{"compound": "YSc0.5Lu0.5O3/LaScO3 on KNbO3(001)", "method": "a dielectric-dependent hybrid + SOC", "calculated first layer's gap [eV]": 6.723, "calculated second layer's gap [eV]": 6.197}
{"compound": "YIr4Ga6", "space_group": "I-42m", "system": "(001) surface, 9.2 Å film", "method": "DFT-HSE06", "remark": "doubtful: it includes the strain energy of another functional's geometry", "surface energy [J/m²]": 1.72}
{"compound": "C5H4Br13Cu5N", "space_group": "P-1", "method": "r2SCAN+rVV10", "other spins edge below the valence band top [eV]": 0.30, "other spins edge above the conduction band bottom [eV]": 0.12}
{"compound": "HfTi4Se8", "space_group": "R-3m", "method": "DFT-HSE06", "calculated band gap [eV]": 0.00}